Q: What does SevenNet-l3i5 (machine-learned potential) give for SeO2 (Ama2, no. 40) (remark: doubtful: it relaxed to a cell whose proportions differ from the given one's by over 8%)?
A: The conventional cell volume is 203.0 Å³ and the number of atoms in the cell is 12.

Task: estimate the PBE+D3(BJ) result for AsBiSe2Te (R3m, no. 160).
Answer: conventional cell volume (hexagonal axes) 398.9 Å³ and number of formula units Z 3

Q: What does DFT (r2SCAN) give for CaNi4Cu (P-6m2)?
A: The conventional cell volume is 81.36 Å³, the number of atoms in the cell is 6 and the volume per atom is 13.56 Å³.

Q: What does PET-OMAD-S (machine-learned potential) give for Ti4ZnInO2 (P-6m2, no. 187)?
A: The conventional cell volume is 106.8 Å³ and the number of atoms in the cell is 8.

Q: What does DFT (r2SCAN) give for SrPt2Al (R-3m, no. 166)?
A: The conventional cell volume (hexagonal axes, 36 atoms) is 688.3 Å³ and the volume per atom is 19.12 Å³.

Q: What does DFT (r2SCAN) give for Ta3NbMn8 (P3m1)?
A: The conventional cell volume is 172.3 Å³ and the number of atoms in the cell is 12.

Task: estimate the r2SCAN+rVV10 result for C6H5NO7PbS (P-1).
Answer: conventional cell volume 453.6 Å³ and number of atoms in the cell 42

Q: What does DFT (PBEsol) give for LaAg2Sn2 (I4/mmm)?
A: The conventional cell volume (Z = 2) is 238.0 Å³ and the volume per atom is 23.80 Å³.

Task: estimate the DFT (r2SCAN) result for Cs2LiPO4 (F-43m).
Answer: conventional cell volume (32 atoms) 528.3 Å³

Q: What does DFT (PBEsol) give for W (I4/mmm, no. 139)?
A: The conventional cell volume (2 atoms) is 32.03 Å³.

Task: estimate the DFT (r2SCAN) result for La3Sb2Te4 (Pmmn, no. 59).
Answer: conventional cell volume (Z = 2) 573.7 Å³

Task: estimate the DFT (r2SCAN) result for Au2In4Sn (I4mm).
Answer: conventional cell volume 326.5 Å³ and number of atoms in the cell 14